First-principles data

| compound | space group | method | result |
|---|---|---|---|
| CoZn$_{2}$Al$_{6}$ | P-62m | BEEF-vdW | cell volume (9 atoms) 137.8 Å³ |
| CsNa$_{2}$Au$_{3}$ | P4/mmm | r²SCAN | cell volume (Z = 1) 157.8 Å³ |